Calculations on trigonal intermetallic HfRh3Ga2 (P-3m1) with DFT-r2SCAN yield an energy above the convex hull of 33 meV atom⁻¹, a cohesive energy of 5.59 eV/atom, a total DOS at the Fermi energy of 0.73 per eV per atom, an unenhanced Sommerfeld coefficient γ of 10.32 mJ/(mol K²), a ρ of 11.77 g/cm3 and a formation energy per atom including spin-orbit coupling of -0.863 eV/atom.